Computed values

At the r²SCAN with spin–orbit coupling level, BeGeP2 (I-42d) shows a ΔSO of 0.079 eV, a spin splitting of the valence band of 0.00 meV and a SOC-induced conduction-band spin splitting of 0.00 meV.
At the r²SCAN with spin–orbit coupling level, TcSeS (F-43m) shows a ΔSO of 0.21 eV, a spin splitting of the valence band of 2 meV and a SOC-induced conduction-band spin splitting of 0.00 meV.
At the r²SCAN with spin–orbit coupling level, wurtzite beryllium sulfide (P6_3mc) shows a ΔSO of 0.095 eV, a spin splitting of the valence band of 0.00 meV and a SOC-induced conduction-band spin splitting of 0.00 meV.